r2SCAN gives TiNi3Zn2 (P-3m1) a magnetic moment of 0.04 μB per formula unit. HSE06 predicts that CuAu-ordered copper thiogallate has a magnetic moment per formula unit of 0.00 μB. HSE06 predicts that Mg3NiO4 (Cmmm) has a net magnetic moment of 0.00 μB per formula unit. r2SCAN gives K2Ca2IrO6 (C2/m) a magnetic moment per formula unit of 0.00 μB. r2SCAN+rVV10 predicts that La6ZnBi2 (P-62m) has a total spin moment of 5.87 μB per formula unit. HSE06 predicts that YWN3 (Pnma) has a total spin moment per formula unit of 0.00 μB. r2SCAN+rVV10 predicts that BaCa2(O2)3 (C2/c) has a magnetic moment of 0.00 μB/formula unit. r2SCAN predicts that YMn2Si2 (I4/mmm) has a total magnetic moment per formula unit of 0.00 μB. r2SCAN predicts that Mg2ZnAs2 (P3m1) has a total spin moment of 0.00 μB per formula unit. r2SCAN+rVV10 gives Mg9Sb2AsN3 (P4/mmm) a net moment per formula unit of 0.00 μB. BLYP predicts that Fe8SbAs2P (Imm2) (remark: another spin order may be lower) has a net moment m per formula unit of 12.90 μ_B. r2SCAN+rVV10 predicts that Cr2Ti3Hf2N7 (R3m) (remark: another spin order may be lower) has a magnetic moment of 4.29 μB per formula unit. r2SCAN gives Na2Ba4W2O11 (Amm2) a total magnetic moment of 0.00 μB per formula unit. r2SCAN predicts that Sr2CuNS (P4/mmm) has a magnetic moment of 0.00 μB/formula unit. r2SCAN gives Na2ReCl6 (Fm-3m) (remark: other calculations of this phase find no net moment) a total spin moment per formula unit of 3.00 μB. r2SCAN gives Rh2Se3 (R-3) a net moment m per formula unit of 0.00 μ_B.